First-principles data

We ran SevenNet-l3i5 (machine-learned potential) on monoclinic Co$_{2}$NiCu (space group P2/m) and found that its unit cell volume is 44.64 Å³ and its number of formula units Z is 1. When orthorhombic NbPt$_{6}$Cu$_{5}$ (space group Cmmm) is calculated with r²SCAN, the unit cell volume (Z = 2) is 335.0 Å³. We ran LDA on hexagonal ZrPt$_{2}$Ga (space group P6$_{3}$/mmc) and found that its unit cell volume is 132.6 Å³, its number of formula units Z is 2 and its volume per atom is 16.58 Å³. We ran PBE on monoclinic Pb$_{6}$SSe$_{2}$Te$_{3}$ (space group C2/m) and found that its unit cell volume (Z = 2) is 768.1 Å³ and its volume per atom is 32.01 Å³. We ran r2SCAN+U on monoclinic CuGeTeO$_{6}$ (space group C2/c) and found that its unit cell volume (Z = 4) is 388.8 Å³. We ran HSE06 on cubic TlInPd$_{2}$F$_{6}$ (space group Fm-3m) and found that its unit cell volume is 633.4 Å³, its number of formula units Z is 4 and its volume per atom is 15.84 Å³. When trigonal Hf$_{3}$ZrSe$_{8}$ (space group P-3m1) is calculated with PBE+D3(BJ), the unit cell volume is 291.1 Å³, the number of formula units Z is 1 and the volume per atom is 24.26 Å³. We ran r²SCAN on monoclinic GaHf$_{3}$N$_{5}$ (space group Pm) and found that its unit cell volume (Z = 8) is 918.7 Å³. When monoclinic CoGaB (space group C2/m) is calculated with r²SCAN, the unit cell volume (Z = 16) is 527.0 Å³. When CuNi2AuN (space group P4/mmm) is calculated with PBEsol, the unit cell volume (5 atoms) is 55.12 Å³. We ran PBE on diamond-cubic Ge (space group Fd-3m) and found that its unit cell volume is 190.7 Å³, its number of atoms in the cell is 8 and its volume per atom is 23.84 Å³. We ran r²SCAN on monoclinic Co$_{5}$Pt (space group C2/m) and found that its unit cell volume (Z = 2) is 140.8 Å³. We ran PBEsol on columbite-type SnO$_{2}$ and found that its unit cell volume is 143.6 Å³ and its number of formula units Z is 4. We ran r2SCAN+rVV10 on monoclinic C$_{10}$H$_{10}$Cl$_{2}$N$_{2}$S$_{2}$Zn (space group C2/c) and found that its unit cell volume is 1300 Å³ and its number of atoms in the cell is 108. We ran HSE06 on monoclinic Y$_{2}$Sc$_{3}$N$_{5}$ (space group C2/m) and found that its unit cell volume (20 atoms) is 252.8 Å³. We ran PBEsol on tetragonal Rb$_{2}$AlH$_{5}$ (space group P4/mmm) and found that its unit cell volume is 134.2 Å³ and its number of formula units Z is 1. We ran LDA on YHSSe (space group P21/m) and found that its unit cell volume (8 atoms) is 152.3 Å³. We ran SevenNet-0 (machine-learned potential) on AgAsO3 (space group C2/m) and found that its unit cell volume is 256.6 Å³ and its number of formula units Z is 4. We ran r2SCAN0 on orthorhombic RbNa$_{2}$P (space group Pmmn) and found that its unit cell volume is 236.7 Å³ and its number of atoms in the cell is 8. We ran PET-OMat-S (machine-learned potential) on monoclinic FeAu$_{5}$ (space group C2/m) and found that its unit cell volume is 205.8 Å³ and its number of formula units Z is 2. When monoclinic CrMo$_{2}$C$_{2}$ (space group C2/m) is calculated with HSE12, the unit cell volume is 109.7 Å³, the number of formula units Z is 2 and the volume per atom is 10.97 Å³. When Li5SbO5 (space group C2/m) is calculated with HSE06, the unit cell volume is 212.3 Å³ and the number of atoms in the cell is 22. We ran PET-MAD-S 1.6 (machine-learned potential) on monoclinic Pd$_{4}$Cd$_{5}$ (space group C2/m) and found that its unit cell volume (Z = 2) is 312.4 Å³. When tetragonal Sc$_{2}$RhAl$_{8}$ (space group P4/mmm) is calculated with r²SCAN, the unit cell volume is 186.7 Å³ and the number of atoms in the cell is 11.